Simulation summary

1. tetragonal GaInCu4Fe2 (space group No. 123): PBEsol (remark: another spin order may be lower) total spin moment 5.05 μB/formula unit
2. cubic PdCo (space group No. 221): PBEsol (remark: other calculations of this phase find no net moment) net moment per formula unit 2.22 μB